Simulation summary

formula & space group & method & result \\
\hline
HfTe$_{3}$ (hafnium tritelluride) & P2$_{1}$/m, no. 11 & r2SCAN+rVV10 & exfoliation energy 24.0 meV/Å^2; exfoliation energy E$_{exf}$ (dispersion term omitted) 6.59 meV/Å^2 \\
MgGeI$_{4}$ & C2/m, no. 12 & r2SCAN+rVV10 & exfoliation energy 12.5 meV/Å^2; E$_{exfoliation}$ 64 meV per atom; monolayer IP 6.04 eV \\
Pb$_{2}$SeI$_{2}$ & R$\bar{3}$m, no. 166 & r2SCAN+rVV10 & exfoliation energy 12.9 meV/Å^2; E$_{exfoliation}$ 44 meV per atom; monolayer IP 6.17 eV; electron affinity of the monolayer 4.28 eV \\
PrRhI & P-3m1 & r2SCAN+rVV10 & exfoliation energy 14.41 meV/Å^2 \\
Fe$_{2}$SnBr$_{6}$Cl$_{2}$ & P$\bar{3}$, no. 147 & r2SCAN+U+rVV10 & exfoliation energy 10.2 meV/Å^2; E$_{exfoliation}$ 37 meV per atom; exfoliation energy E$_{exf}$ referenced to a more stable stacking sequence 10.6 meV/Å^2 \\
NbSeS & Pnnm, no. 58 & r2SCAN+rVV10 & exfoliation energy 22.9 meV/Å^2; exfoliation energy E$_{exf}$ (dispersion term omitted) 4.9 meV/Å^2 \\
VTeSe$_{4}$ & P$\bar{1}$, no. 2 & r2SCAN+rVV10 & exfoliation energy 23.0 meV/Å^2; E$_{exfoliation}$ 105 meV per atom; N(E$_{F}$) of the monolayer 0.41 per eV per atom; work function of the layer 5.24 eV; net magnetic moment of the monolayer 0.60 μB per formula unit \\
CsNaO & R$\bar{3}$m, no. 166 & r2SCAN+rVV10 & exfoliation energy 13.0 meV/Å^2 \\